Computed values

1. La2PdZn3Ga4 in P-4m2: DFT-r2SCAN elastic modulus c<sub>11</sub> 141 GPa, elastic modulus c<sub>12</sub> 39.5 GPa, elastic modulus c<sub>13</sub> 71.2 GPa, elastic modulus c<sub>33</sub> 124 GPa, elastic modulus c<sub>44</sub> 48.3 GPa, elastic modulus c<sub>66</sub> 39.5 GPa
2. KAl2(PO4)2F·4H2O in Pba2: r²SCAN+rVV10 elastic modulus c<sub>44</sub> 32.3 GPa, elastic modulus c<sub>55</sub> 34.1 GPa, elastic modulus c<sub>66</sub> 56.5 GPa
3. příbramite (CuSbSe<sub>2</sub>): r²SCAN+rVV10 elastic modulus c<sub>44</sub> 24.0 GPa, elastic modulus c<sub>55</sub> 22.2 GPa, elastic modulus c<sub>66</sub> 24.1 GPa
4. Al<sub>3</sub>Au<sub>7</sub>Ca<sub>2</sub> in P2/m, No. 10: DFT-r2SCAN elastic modulus c<sub>46</sub> -0.3 GPa